r2SCAN+rVV10 predicts that Ge2Br3F (C2/m) has a hole effective mass along the b axis of 1.5 m_0, a m_h at 5° to the (100) plane normal of 2.0 m_0 and a hole effective mass m_h* at 5° from [001] of 8.0 m_0.
r2SCAN+rVV10 predicts that SrAg2MgCl6 (R3) has a valence-band hole effective mass within the ab plane of 3.5 m_0 and a m_h* (∥ c) of 2.4 m_0.
r2SCAN predicts that K2TlVO4 (Pmmn) has a m_h* (∥ c) of 3.1 m_0, a hole effective mass along the b axis of 3.3 m_0 and an effective mass of holes in the a direction of 5.7 m_0.
r2SCAN gives Gd2CF2 (P-3m1) a valence-band hole effective mass within the ab plane of 2.4 m_0 and a m_h* (∥ c) of 27 m_0.
r2SCAN gives YWN3 (C2/c) a hole effective mass m_h* at 3° from [001] of 0.57 m_0, a m_h at 3° to the (100) plane normal of 1.9 m_0 and a hole effective mass along the b axis of 2.8 m_0.
r2SCAN predicts that Rb2HgGeO4 (I-4) has a valence-band hole effective mass within the ab plane of 6.9 m_0 and a m_h* (∥ c) of 25 m_0.
r2SCAN+rVV10 predicts that NaPdCl4 (P21/c) has a hole effective mass along the b axis of 10 m_0 and a hole effective mass m_h* at 7° from [001] of 16 m_0.
r2SCAN predicts that AgBiOS (P4/nmm) has a valence-band hole effective mass within the ab plane of 0.52 m_0 and a m_h* (∥ c) of 1.2 m_0.